Li2IrCuZn2 (space group P3m1); DFT-r2SCAN; net magnetic moment 0.00 μB/formula unit
FeCo2Rh3 intermetallic (space group Cmmm, no. 65); DFT-r2SCAN; net magnetic moment 10.87 μB/formula unit
magnesium osmium fluoride (MgOsF6) (space group R-3, no. 148); DFT-r2SCAN; net magnetic moment 2.0 μB/formula unit
TaMnRh2 intermetallic (space group P4/mmm, no. 123); DFT-PBEsol (remark: another spin order may be lower); net magnetic moment 2.17 μB/formula unit